First-principles data

When CsKSe3 in Cmc21 is calculated with r2SCAN+rVV10, the ρ is 4.06 g/cm3, the ΔE vs. competing phases is 3 meV/atom and the cohesion energy is 2.94 eV per atom.